DFT results

Within r²SCAN, La3Bi2Ga3O12 in P1 is found to have a density of 7.51 g/cm³, an energy above competing phases of 112 meV/atom and a cohesive energy of 5.39 eV/atom.
Zn2In2S5 in R3m (-1.5% biaxial strain in the (11-20) plane) was studied in r²SCAN-L, where its theoretical smallest direct gap equals 0.366 eV. In experiments on unstrained Zn2In2S5 (IIIa, R3m), the band gap is 2.65 eV (77 K, direct, E perpendicular to c, reflection).
ordered IrTe0.5S1.5(301) surface in Pnma was studied in r²SCAN+rVV10, where its surface energy equals 0.90 J/m2.
Within GGA-PBEsol, O5 Sn1 W1 in Amm2 is found to have an energy of formation of -1.83 eV/atom.
Cu1 Ga1 Mn1 Se3 in I-42d was studied in r²SCAN+rVV10, where its net moment equals 0.00 μB/atom.
Within rVV10, Br1 I2 Ti1 in Ama2 (remark: doubtful: the k-mesh, or the interpolation on it, may be too coarse) is found to have a density of states within about 0.2 eV of the Fermi level of 0.962 states/eV per atom, a spin polarisation near the Fermi level of 52.10 % and a largest spin moment on one atom of 0.150 μB.
Within r²SCAN+U, Co1 Fe1 O12 Sb4 in Cmmm is found to have an energy of formation of -1.66 eV/atom.
C4H6CuO6 in P21/c was studied in r²SCAN+rVV10, where its electrons per atom (filled shells, O 2p) equals 4.7 and its band centre from the valence band top (filled shells, O 2p) equals -4.05 eV.
Within r²SCAN shifted to the HSE06 gap, Ag1 Np4 O12 in P-1 is found to have a refractive index at long wavelengths of 2.17, an electronic permittivity of 4.71, a refractive index at 589 nm of 2.28, a birefringence at long wavelengths of 0.112, a birefringence at 589 nm of 0.160 and an onset of direct absorption at 1 per μm of 2.64 eV.
Cu2 Gd4 O1 in I4/mmm was studied in r²SCAN, where its mean Bader basin volume (Gd) equals 20.9 Å³, its mean Bader basin volume (Cu) equals 29.8 Å³ and its mean Bader basin volume (O) equals 12.2 Å³.
Mg2 N4 Nb1 Ta1 in P2/m was studied in r²SCAN, where its energy of formation equals -1.25 eV/atom.
Li2 Np3 Pu1 S6 in C2/m was studied in r²SCAN, where its energy of formation equals -1.96 eV/atom.